compound; space group; functional; result
tetragonal ordered SrHf0.5Zr0.5O3; P4/mmm; PET-OMat-S (machine-learned potential); "cell volume V (10 atoms) 143.5 Å³; volume per atom 14.35 Å³"
rhombohedral V-Ru-Zn compound V3Ru4Zn; R-3m; PET-OMat-S (machine-learned potential); unit cell volume (hexagonal axes, 24 atoms) 325.8 Å³
tetragonal Ca2PtNiN (calcium platinum nickel nitride); P4/mmm; PBEsol; "cell volume 84.46 Å³; number of atoms in the cell 5"
Ac2NTe; P4/nmm; r²SCAN; "volume of the conventional unit cell 236.6 Å³; number of atoms in the cell 8"
hexagonal mercury(II) telluride; P63mc; r²SCAN; "cell volume V 284.4 Å³; number of formula units Z 4"
B2 AlRu; Pm-3m; SCAN; "volume of the unit cell 26.03 Å³; number of formula units Z 1"
Ag2MgGeSe3Te; Cm; PBEsol; "conventional cell volume 426.3 Å³; number of atoms in the cell 16; volume per atom 26.64 Å³"
hexagonal niobium(III) nitride; P63mc; SevenNet-0 (machine-learned potential); "unit-cell volume 53.65 Å³; number of formula units Z 2; volume per atom 13.41 Å³"
trigonal Mg-Y-Al-Sn compound MgYAlSn2; P3m1; PBEsol; "unit cell volume 127.6 Å³; number of atoms in the cell 5"
zinc-blende gallium monophosphide; -; PBE; "conventional cell volume 166.7 Å³; number of formula units Z 4; volume per atom 20.84 Å³"
WSSe; Cm; PET-OMAD-S+D3(BJ) (machine-learned potential); volume of the unit cell (18 atoms) 318.9 Å³
triclinic Sc6YGaN8 (scandium yttrium gallium nitride); P-1; SevenNet-0 (machine-learned potential); "cell volume V (Z = 1) 188.4 Å³; volume per atom 11.77 Å³"
orthorhombic SrCaH4 (strontium calcium hydride); Pmn21; PBEsol; "volume of the conventional unit cell 154.0 Å³; number of formula units Z 2; volume per atom 12.84 Å³"
PdBi; I41/amd; r²SCAN; volume of the unit cell (16 atoms) 346.1 Å³
tetragonal Cs2PdBr5 (cesium palladium bromide); P4/mmm; HSEsol; "volume of the unit cell 589.6 Å³; number of formula units Z 2"
tetragonal Mg-Ag-Sn compound Mg2AgSn2; I41/amd; PBEsol; "unit-cell volume 461.6 Å³; number of atoms in the cell 20"
orthorhombic Co-Ni-Cu-Al compound CoNi2CuAl4; Pmmm; PET-OMat-S (machine-learned potential); cell volume (Z = 1) 97.67 Å³
Al2InGa3As6; Cm; MACE-MPA-0+D3(BJ) (machine-learned potential); "unit-cell volume 569.5 Å³; number of formula units Z 2"
half-Heusler FeTiTe; -; r²SCAN; "cell volume 199.6 Å³; number of formula units Z 4; volume per atom 16.63 Å³"
tetragonal Co-Ni-Pd compound Co2NiPd; P4/nmm; r²SCAN; "unit cell volume 94.80 Å³; number of formula units Z 2"
monoclinic Hf3Ge7TcSiF32; Pm; r2SCAN+rVV10; "unit cell volume 643.7 Å³; number of formula units Z 1"
cubic ruthenium monosilicide; Fm-3m; PBEsol; unit cell volume (Z = 4) 114.7 Å³
orthorhombic MgZnTe2 (magnesium zinc telluride); Pna21; HSE06; "unit cell volume 501.9 Å³; number of formula units Z 4"
sphalerite zinc monoselenide; -; PBEsol; "unit cell volume 179.5 Å³; number of formula units Z 4; volume per atom 22.44 Å³"